Computed values

Hf1 La1 O6 Sb1 (space group P312, #149) by LAK -> hole effective mass (harmonic mean over directions) 3.425 mₑ, median energy of optical transitions 9.573 eV
TiCoGe2 (space group Pbam) by r²SCAN -> formation energy from the elements -0.40 eV/atom
(10-11)-oriented shandite-type Rh3In2S2 surface, outermost layer half a layer of RhIn, subsurface S by r²SCAN -> work function φ 4.47 eV
tetragonal yttrium disilicide (001)/hexagonal beryllium oxide (10-10) interface by r2SCAN+rVV10 with HSE06 band edges (remark: this method failed a lab check: a barrier's change between two metals on one substrate) -> barrier height ΦBn 4.84 eV, barrier height ΦBp 4.76 eV
melt-quenched amorphous W0.25O0.75, Mo-for-W substitution (Mo_W), mean over sites by HSE (remark: this method missed its lab check; a learned potential made the glass; only 2 of 6 sites gave a value) -> vertical level position in the gap measured from EV, charge change -2 to -1 3.26 eV, vertical trap depth below the conduction band edge for q = -2 → -1 0.51 eV
Hg1 Mg2 Pb1 (space group Fm-3m, #225) by PET-MAD-S 1.6 (machine-learned potential) (remark: without LO-TO splitting) -> highest optical phonon frequency at Γ 152 cm⁻¹
Cl3 Cs1 Rb2 (space group P-3m1, #164) by PET-MAD-S 1.6 (machine-learned potential) -> compression modulus 16 GPa
Na2PtI6 (space group R-3), +3% uniaxial strain along [11-20], other dimensions held by r2SCAN+D3(BJ) -> nearest-neighbor distance averaged over all atoms 2.810 Å, minimum first-shell coordination distance d_min of Na 3.182 Å, maximum first-shell bond length around sodium 3.258 Å
vanadium(110) on top of magnesium fluoride (110) (rutile structure) by r2SCAN+rVV10 (remark: this method failed a lab check: a work of adhesion's change between two substrates) -> work of separation (WoS) 0.910 J/m2, metal–substrate work of adhesion Wa (not exceeding 2σ_metal) 0.911 J/m2, Young–Dupré contact angle 134 degrees
Mg1 O5 Te2 (space group Pbcn, #60) by r2SCAN+rVV10 -> shear modulus G 42 GPa, E 104 GPa
Rb2TeI6 (space group Fm-3m) by r2SCAN+rVV10 -> occupied I 5p band centre relative to the VBM -1.33 eV
β-aluminum fluoride, Be-for-Al substitution (Be_Al), site 4a at 0 0 0, in the growth that favours it most by r2SCAN with HSE06 band edges (remark: further charges may be stable) -> defect formation energy at the valence band maximum (q = 0) 1.46 eV, defect formation energy at the valence band maximum (q = -1) 5.27 eV